According to HSE06 with spin–orbit coupling, CaPdBN (P4/nmm) has a Seebeck coefficient Sa of the undoped material at 300 K of -35 μV K⁻¹, a Seebeck coefficient Sa of the undoped material at 600 K of -22 μV K⁻¹, a Seebeck coefficient Sa of the undoped material at 900 K of -14 μV K⁻¹, an intrinsic Scc(300 K) of -83 μV K⁻¹, an intrinsic Scc(600 K) of -130 μV K⁻¹ and an intrinsic Scc(900 K) of -173 μV K⁻¹.